Computed values

With Meep, on r2SCAN with the gap of HSE06, we obtain for orthorhombic Li3PS4 (lithium orthothiophosphate) [Pna2_1] (gap: HSE06, wavelength: 193, period: 100, width: 30, height: 150) an extinction ratio of the wire-grid polariser at a wavelength of 193 nm of 30.0 dB and an optical transmission through the wire-grid polarizer (WGP) at 193 nm of 28 %.
With Meep, on r2SCAN+U with the gap of HSE06, we obtain for SrCu3Mn4O12 [Im-3] an extinction ratio of the wire-grid polariser at a wavelength of 193 nm of 19.1 dB and an optical transmission through the wire-grid polarizer (WGP) at 193 nm of 27 %.
Calculations on orthorhombic RuAs (ruthenium arsenide) [Pnma] with Meep, on r2SCAN yield an extinction ratio of the wire-grid polariser at a wavelength of 193 nm of 24.1 dB and an optical transmission through the wire-grid polarizer (WGP) at 193 nm of 35 %.
Calculations on orthorhombic Mg2GeSiN4 [Pmn2_1] with Meep, on r2SCAN with the gap of HSE06 yield an extinction ratio of the wire-grid polariser at a wavelength of 193 nm of 10.4 dB and an optical transmission through the wire-grid polarizer (WGP) at 193 nm of 46 %.